{"compound": "B25Ir14Si5Zr56 metallic glass", "method": "r²SCAN", "remark": "a learned potential made the glass; this method failed its lab check", "κ_tot(300 K) [W m⁻¹ K⁻¹]": 3.96, "electronic contribution to the thermal conductivity at 300 K [W m⁻¹ K⁻¹]": 3.49, "lattice thermal conductivity κL at 300 K [W m⁻¹ K⁻¹]": 0.47}